DFT results

- FeGeOsRh in F4̄3m, no. 216: SevenNet-0 (machine-learned potential) unit-cell volume 221.8 Å³, number of atoms in the cell 16
- Pb5SnSe5S in Pm: r²SCAN unit cell volume 345.6 Å³, number of formula units Z 1